compound	symmetry	functional	mean interband ε2 from 800 to 2500 nm
hexagonal Ga2Mg	P6_3/mmc	r²SCAN	21